## Al2GeTe [I-42d]
r²SCAN results
cell volume V: 428.2 Å³
number of formula units Z: 4

## calcium vanadium oxide (CaV2O5) [Cmcm]
r²SCAN+D3(BJ) results
cell volume V (32 atoms): 455.2 Å³

## intermetallic SrPd2Bi [Pmmn]
r²SCAN+rVV10 results
cell volume V (Z = 2): 191.5 Å³

## SiGeO4 [I-4m2]
MACE-MPA-0 (machine-learned potential) results
cell volume V: 117.8 Å³
number of formula units Z: 2
volume per atom: 9.815 Å³

## lanthanum sesquioxide (La2O3) [R-3c]
r²SCAN-L results
remark: doubtful: the cell isn't fully relaxed
cell volume V (hexagonal axes, 30 atoms): 526.4 Å³

## intermetallic Ce2Pd2Cd [P4/mbm]
GGA-PBEsol results
cell volume V: 221.5 Å³
number of formula units Z: 2
volume per atom: 22.15 Å³

## BaIr2GaGe [P4/nmm]
r²SCAN results
cell volume V: 198.8 Å³
number of formula units Z: 2

## scandium thallium carbide (Sc3TlC) [Pm-3m]
r²SCAN results
cell volume V (Z = 1): 93.30 Å³

## CaTlSeBr [R3m]
rev-vdW-DF2 results
cell volume V (hexagonal axes): 374.4 Å³
number of atoms in the cell: 12

## SnC3Si [R3m]
GGA-PBE results
cell volume V (hexagonal axes, Z = 6): 360.7 Å³

## BaSr3Sn2O8 [Amm2]
HSE results
cell volume V: 426.4 Å³
number of formula units Z: 2

## Ti6In2H [Fm-3m]
r²SCAN results
cell volume V (Z = 4): 581.8 Å³

## strontium mercury nitride (Sr2HgN2) [I4/mmm]
MACE-MPA-0 (machine-learned potential) results
cell volume V: 209.5 Å³
number of atoms in the cell: 10

## beryllium lead zinc sulfide (BePbZn2S4) [I-42m]
WC results
cell volume V (Z = 2): 326.1 Å³

## titanium aluminum oxide (Ti2AlO) [P63/mmc]
r²SCAN results
cell volume V: 102.4 Å³
number of atoms in the cell: 8
volume per atom: 12.80 Å³

## TaNbMn2 [P4/mmm]
BEEF-vdW results
cell volume V: 57.60 Å³
number of formula units Z: 1

## LaSc3P4 [Pm-3m]
DFT-LDA results
cell volume V (8 atoms): 159.7 Å³

## Ca4MgS5 [I4/m]
r²SCAN results
cell volume V (Z = 2): 439.8 Å³
volume per atom: 21.99 Å³

## Nb7W [I4/mmm]
r²SCAN results
cell volume V (16 atoms): 283.1 Å³
volume per atom: 17.69 Å³

## intermetallic Ti10PdPt [C2/m]
PET-OMAD-S (machine-learned potential) results
cell volume V (24 atoms): 382.5 Å³

## nickel tantalum selenide (NiTa2Se7) [C2/m]
r²SCAN results
cell volume V: 910.4 Å³
number of atoms in the cell: 40

## MnFeTe4 [P2/m]
r²SCAN+rVV10 results
cell volume V (6 atoms): 152.6 Å³
volume per atom: 25.43 Å³

## intermetallic SrZnGa [P63/mmc]
PET-OMat-S (machine-learned potential) results
cell volume V (Z = 2): 150.7 Å³
volume per atom: 25.12 Å³

## strontium cadmium vanadium oxide (Sr3CdV4O12) [P4/mmm]
PBE+U results
cell volume V: 237.8 Å³
number of formula units Z: 1